Compound, Symmetry, System, Theory, Sb Mössbauer isomer shift with respect to InSb [mm/s], Sb Mössbauer quadrupole coupling constant e²qQ [mm/s], Electric field gradient Vzz at Sb [×10²¹ V/m²], EFG asymmetry parameter η at the Sb site
Y₁₀Si₃Sb₃, "P6̄2m, #189", 121Sb Mössbauer spectroscopy, DFT-r2SCAN, 1.65, -4.20, 9.58, 0.25
Sc₃SbPO, "P2₁/m, #11", 121Sb Mössbauer spectroscopy, DFT-r2SCAN, 1.38, -3.63, 8.27, 0.42
Pb₄Sn₂Sb₂O₁₃, "Imm2, #44", 121Sb Mössbauer spectroscopy, DFT-r2SCAN, 8.32, -3.09, 7.04, 0.05
SbTe₃O₈, "Ia3̄, #206", 121Sb Mössbauer spectroscopy, DFT-r2SCAN, -1.71, 0.95, -2.18, 0.00
CsSb4O6Br, P6/mmm, 121Sb Mössbauer spectrum, r²SCAN+rVV10, -2.17, 13.76, -31.4, 0.00
Y₄SnSb₃, "Pm3̄m, #221", 121Sb Mössbauer spectroscopy, r²SCAN+rVV10, 1.33, 0.78, -1.77, 0.00
Ta3V3Sb2, R32, 121Sb Mössbauer spectrum, DFT-r2SCAN, 3.65, -0.28, 0.64, 0.00
K2Sc2Sb2O, I4/mmm, 121Sb Mössbauer spectrum, r²SCAN+rVV10, 1.26, -0.43, 0.98, 0.00